Sn₃PbS₃Se [Pmmm, orthorhombic] | r²SCAN+SOC | cell volume 204.4 Å³ | number of atoms in the cell 8
tetragonal zircon BiVO₄ [I4₁/amd, tetragonal] | r²SCAN+D4 | cell volume 340.8 Å³ | number of atoms in the cell 24
W3MoS2Se6 [P3m1] | GFN1-xTB (tight binding) | cell volume 221.6 Å³ | number of formula units Z 1
Mo₇CrN₈ [P3m1, trigonal] | BLYP | cell volume 166.5 Å³ | number of atoms in the cell 16 | volume per atom 10.41 Å³
Cs₂CdNiF₆ [Fm3̄m, cubic] | r²SCAN+U | cell volume (40 atoms) 645.2 Å³
Mn₂Pd₃Au₃ [Pmmm, orthorhombic] | DFT-r2SCAN | cell volume (Z = 1) 126.4 Å³
MgZnSi [P6₃/mmc, hexagonal] | DFT (LDA) | cell volume 100.2 Å³ | number of formula units Z 2
Cd₄Te₃Se [Cm, monoclinic] | bond-order (force field) | cell volume (16 atoms) 517.1 Å³ | volume per atom 32.32 Å³
Mg₃HgSe₄ [I4̄2m, tetragonal] | r²SCAN+rVV10 | cell volume (16 atoms) 427.4 Å³ | volume per atom 26.71 Å³
CaAg [Pm3̄m, cubic] | DFT (LDA) | cell volume (2 atoms) 45.58 Å³ | volume per atom 22.79 Å³
Ti2GeO [R3m] | DFT-PBEsol | cell volume (hexagonal axes) 149.5 Å³ | number of atoms in the cell 12
Nb₂V₂WMo [C2/m, monoclinic] | SevenNet-0 (machine-learned potential) | cell volume (12 atoms) 195.3 Å³
CuNiSi₄ [R3̄m, rhombohedral] | DFT-HSE06 | cell volume (hexagonal axes) 250.7 Å³ | number of formula units Z 3 | volume per atom 13.93 Å³
TiCo3 [I4/mmm] | EAM (force field) | cell volume (16 atoms) 202.0 Å³ | volume per atom 12.62 Å³
A15 Ta₃Ge [Pm3̄n, cubic] | DFT-PBE | cell volume 138.3 Å³ | number of atoms in the cell 8 | volume per atom 17.29 Å³
AuCu3-type YPt₃ | r²SCAN+rVV10 | cell volume (4 atoms) 67.84 Å³
Ta2VC [P63/mmc] | r²SCAN+D3(BJ) | cell volume 111.5 Å³ | number of formula units Z 2 | volume per atom 13.93 Å³
Cr₂GaGe [Cmcm, orthorhombic] | DFT-r2SCAN | cell volume 247.5 Å³ | number of formula units Z 4 | volume per atom 15.47 Å³
K₇Au₃O₂ [I4/mmm, tetragonal] | DFT-r2SCAN | cell volume 730.6 Å³ | number of atoms in the cell 24 | volume per atom 30.44 Å³
Sr₆TeS₄Se [C2/m, monoclinic] | MACE-MPA-0 (machine-learned potential) | cell volume 722.0 Å³ | number of atoms in the cell 24
URu2In [Pa-3] | DFT-PBE | cell volume 316.3 Å³ | number of formula units Z 4
Tl2GeCl5Br [I4mm] | PET-OMAD-S (machine-learned potential) | cell volume (Z = 2) 467.1 Å³
AlB₃O₆ [P6₃/m, hexagonal] | PBE0 | cell volume (Z = 2) 213.8 Å³
MoP [P6₃/mmc, hexagonal] | vdW-DF-cx | cell volume 69.61 Å³ | number of atoms in the cell 4 | volume per atom 17.40 Å³
InSb [C2/m, monoclinic] | DFT-r2SCAN | cell volume 224.2 Å³ | number of atoms in the cell 8
NiCo₂Te₄ [Fd3̄m, cubic] | PET-OMat-S (machine-learned potential) | cell volume (56 atoms) 1188 Å³
TlCl₄ [C2/m, monoclinic] | r²SCAN+rVV10 | cell volume (20 atoms) 644.8 Å³
Ta₂Ru [P4/mmm, tetragonal] | optB86b-vdW | cell volume (6 atoms) 98.71 Å³
NiO₂ [P6₃mc, hexagonal] | optPBE-vdW | cell volume 61.59 Å³ | number of formula units Z 2
Ni₂Cl₅F₃ [Cm, monoclinic] | DFT-PBEsol (remark: not the ground state) | cell volume (20 atoms) 422.1 Å³ | volume per atom 21.10 Å³
Al4NAs3 [Amm2] | DFT-PBE | cell volume 318.8 Å³ | number of atoms in the cell 16
PdP₃ [Im3̄, cubic] | DFT-PBEsol | cell volume 533.4 Å³ | number of atoms in the cell 32